r2SCAN+D3(BJ) gives monoclinic InSbS3 (space group C2/m, no. 12) a unit cell volume (Z = 4) of 486.5 Å³.
SevenNet-l3i5 (machine-learned potential) gives LiAgF2 (space group R-3m) a unit cell volume (hexagonal axes) of 152.6 Å³ and a number of formula units Z of 3.
HSE06 predicts that tetragonal SrB2C2 (space group I4/mcm, no. 140) has a unit cell volume (Z = 4) of 236.0 Å³.
r2SCAN predicts that orthorhombic Ga3AlN4 (space group Pmm2, no. 25) has a unit cell volume of 89.04 Å³ and a number of formula units Z of 1.
HSE06 predicts that NiSb2O4 (space group P42/mbc) has a unit cell volume (Z = 4) of 424.8 Å³ and a volume per atom of 15.17 Å³.
vdW-DF-C09 gives cubic Sr2TiSnO6 (space group Fm-3m, no. 225) a unit cell volume of 511.4 Å³ and a number of formula units Z of 4.
PBEsol gives tetragonal chromium phosphide (CrP) (space group I41md, no. 109) a unit cell volume of 95.19 Å³ and a number of atoms in the cell of 8.
HSE06 gives hexagonal Ni2CuGe3 (space group P63/mcm, no. 193) a unit cell volume of 171.5 Å³, a number of formula units Z of 2 and a volume per atom of 14.29 Å³.